First-principles data

compound & symmetry & case & theory & remark & result \\
\hline
monoclinic Cs1 H1 Sn1 & P2$_1$/m & - & r2SCAN+rVV10 & - & energy above the hull (EAH) 0.0 meV/atom; cohesive energy (E$_{coh}$) 2.50 eV per atom; ρ$_{calc}$ 4.24 g/cm^3; heat of formation with spin-orbit effects included -0.308 eV per atom \\
glassy Ti$_3$TaZr & - & - & r²SCAN & a learned potential made the glass; some cells are partly ordered & harmonic lattice specific heat C$_V$ at 500 K 0.294 kJ/(kg K); harmonic lattice specific heat C$_V$ at 600 K 0.296 kJ/(kg K) \\
tetragonal Mg1 Ru1 Sn1 & I4mm & - & r²SCAN & - & Ru NQCC (absolute value) 86.5 MHz; maximum ruthenium nuclear quadrupole resonance (NQR) frequency 26.0 MHz; V$_{zz}$ at the Sn nucleus -8.91 ×10²¹ V/m²; η of the EFG at Sn 0.00 \\
BaCuAgSn2 & I-4m2 & - & r²SCAN & - & resistivity–mean free path product along the worst axis 17.4 ×10⁻¹⁶ Ω m² \\
Co2MnO6 & Cmce & - & r2SCAN+U+rVV10 & - & V$_{zz}$ at the Co nucleus 12.9 ×10²¹ V/m²; η of the EFG at Co 0.06; Co NQCC (absolute value) 131 MHz; maximum cobalt nuclear quadrupole resonance (NQR) frequency 28.1 MHz; V$_{zz}$ at the Mn nucleus 2.45 ×10²¹ V/m²; η of the EFG at Mn 0.07 \\
CaZrN2 & R-3m & at 3 GPa & r²SCAN & - & lowest optical-branch frequency at the BZ center (negative for an imaginary mode) 143.7 cm^-1; isotropic average of the lattice thermal conductivity tensor at 300 K 15.92 W m-1 K-1; κ$_{ph}$(300 K) perpendicular to the c axis 18.19 W m-1 K-1; κ$_L$ along the c axis at 300 K 11.38 W m-1 K-1; average κ$_L$ at 300 K (isotopically pure) 16.44 W m-1 K-1 \\
monoclinic Ge2 O4 Sr1 & P2$_1$/c & - & r²SCAN & - & net magnetization 0.00 μ_B/atom \\
hexagonal C5 Ti1 W4 & P6$_3$/mmc & partner: Ag(111), face: (1 1 0) & a learned potential, on a structure that it relaxed and DFT didn't & - & ML force field W$_{adh}$ for the interface with Ag(111) (MLFF-optimised structure, not re-optimised by DFT) 2.63 J/m^2; ratio of work of adhesion to work of cohesion for the interface with Ag(111) (relaxed and evaluated with a machine-learning interatomic potential, without DFT relaxation) 1.07; ML-potential excess energy per unit area of the interface with Ag(111) (relaxed with the same potential only, not with DFT) 3.09 J/m^2 \\
triclinic Ga1 O1 P1 S3 & P1 & uniaxial strain ∥ [001]: +1.2% & SevenNet-0 (machine-learned potential) & - & strain energy per atom 0.263 meV/atom; uniaxial tensile stress (negative in compression) 0.325 GPa \\
tetragonal Cu1 O6 Sr2 W1 & I4/m & - & r²SCAN & - & bulk elastic modulus 142 GPa \\
P-3m1 Ni2In3(01-11) on R-3m GaGeTe(0001) & - & - & r2SCAN+rVV10 with HSE06 band edges & this method failed a lab check: a barrier's change between two metals on one substrate & n-type Schottky barrier height 0.17 eV; p-type Schottky barrier height 0.63 eV \\
orthorhombic Cs1 H1 O1 & Pnma & - & r²SCAN & - & Cs-projected ⟨ω$_{ph}$⟩ 61 cm^-1; O-projected ⟨ω$_{ph}$⟩ 227 cm^-1; H-projected ⟨ω$_{ph}$⟩ 1649 cm^-1 \\